First-principles data

r2SCAN+rVV10 predicts that InCu$_2$S$_3$ [Cc, #9] has a magnetic moment of 0.00 μB/atom.
r²SCAN gives the (100) surface plane of ordered Hf$_{0.5}$Zr$_{0.5}$Au$_2$ [P4/mmm, #123] (a half-occupied layer of ZrAu$_2$ termination above HfAu$_2$) a workfunction of 4.17 eV.
r²SCAN gives La$_3$SbO$_3$ [C2/m, #12] an average electron effective mass of 1.20 m0.
PBEsol+DMFT at 600 K with a fixed double counting, paramagnetic gives TiZr$_2$C$_2$ [C2/m, #12] (double counting: fixed, bands: pbesol, kelvin: 600) an energy gap from paramagnetic DMFT of 0.0 eV, a mass renormalisation factor within DMFT of 1.10, a DMFT electronic specific heat coefficient per formula unit of 5.3 mJ/(mol K²), a largest PM-state long-lived site magnetic moment along one axis calculated with DMFT of 0.10 Bohr magnetons and a maximum instantaneous local moment along a single axis (DMFT) of 1.53 Bohr magnetons.
r²SCAN predicts that Ba3WO5Cl2 [Cmcm] has a G of 16.7 GPa, an elastic modulus of 44.8 GPa, a Poisson's coefficient ν of 0.34, a D$_{calc}$ of 5.35 g cm⁻³, a hydrostatic bulk modulus of 46.2 GPa and an A^U of 2.2.
r²SCAN predicts that AuNi$_4$Sc [F-43m, #216] (remark: without LO-TO splitting) has a highest phonon wavenumber at q = 0 (without LO–TO splitting) of 353 cm⁻¹.
r²SCAN predicts that Sn$_3$Ni$_4$MgLa$_2$ [P-4m2, #115] has an energy width ΔE of the hyperbolic window of 0.00 eV and a mean interband ε″ (800–2500 nm) of 29.
r2SCAN+rVV10 gives C$_{14}$H$_{30}$N$_8$O$_4$Pt [P-1, #2] an average Bader charge of Pt of 0.76 e, an average Bader charge of C of 0.66 e, an average Bader charge of O of -1.24 e, an average Bader charge of N of -1.25 e and an average Bader charge of H of 0.17 e.
r²SCAN predicts that Sc3Se2 [R-3m] has a nearest-neighbour Sc–Se distance of 2.70 angstrom.
r²SCAN predicts that Ba4Ag2Au5 [P2/m] has a V/N of 30.1 Å^3/atom.
r²SCAN gives the (010) surface plane of Al$_6$Co$_5$Mn [Cmmm, #65] (Co$_2$Al$_2$ termination above MnCoAl$_2$) a local magnetic moment of the topmost Co atoms of 1.25 Bohr magnetons and a local magnetic moment of the topmost Mn atoms of 3.27 Bohr magnetons.
r2SCAN + SOC gives holes in ZrCu$_2$Te$_2$Se [C2/m, #12] (remark: The undoped crystal's own electrons and holes change the coefficient by 10 μV/K or more up to 10¹⁸ per cm³ at 300 K, up to 10¹⁹ at 600 K and up to 10²⁰ at 900 K, and the second set's often at heavier doping and lower temperature too. Those values hang on the gap, and on giving electrons and holes the same relaxation time. r2SCAN usually makes a gap too narrow. HSE06 gives these bands a gap of 0.60 eV) a peak relaxation-time-normalized power factor at 300 K of 4.1 ×10¹⁰ W/(m K² s), a peak relaxation-time-normalized power factor at 600 K of 10 ×10¹⁰ W/(m K² s) and a peak relaxation-time-normalized power factor at 900 K of 20 ×10¹⁰ W/(m K² s).